| compound | space group | system | method | remark | surface energy [J/m²] |
|---|---|---|---|---|---|
| Mo$_{2}$Tc$_{2}$C$_{3}$ (molybdenum technetium carbide) | No. 194 | (10$\bar{1}$2) surface | PBEsol | - | 3.53 |
| La-Au compound LaAu | No. 62 | (210) surface, outermost layer Au, subsurface La | r2SCAN | - | 0.82 |
| PtIn2 | Fm-3m | (311) surface, 5.8 Å film | HSE12 | doubtful: it includes the strain energy of another functional's geometry | 1.20 |
| Sc-Hg-Al compound ScHgAl | No. 216 | (100) surface | r2SCAN | - | 1.44 |
| MgCd$_{2}$P$_{2}$ (magnesium cadmium phosphide) | No. 164 | (10$\bar{1}$0) surface | r2SCAN+rVV10 | - | 0.74 |
| Sc-Cu compound Sc$_{2}$Cu$_{17}$ | No. 166 | (01$\bar{1}$2) surface | r2SCAN | - | 1.61 |
| NaCo2Al9 | P6/mmm | (10-11) face, spin-unpolarized | r2SCAN | - | 1.38 |
| TlGa$_{5}$(OH)$_{6}$F$_{12}$ (10$\bar{1}$) | No. 2 | - | r2SCAN | - | 0.60 |
| CuNiSbS$_{3}$ (102) | No. 19 | non-spin-polarized | r2SCAN | may be polar | 0.45 |
| Fe-Ir compound Fe$_{3}$Ir$_{4}$ | No. 12 | (112) surface | r2SCAN | - | 2.27 |
| Cs$_{2}$LiVO$_{4}$ (cesium lithium vanadium oxide) | No. 36 | (010) surface, outermost layer Cs, subsurface Cs and O | r2SCAN | - | 0.16 |
| D022 HfGa$_{3}$ (112) | No. 139 | outermost layer HfGa$_{3}$, subsurface HfGa$_{3}$ | r2SCAN | - | 1.37 |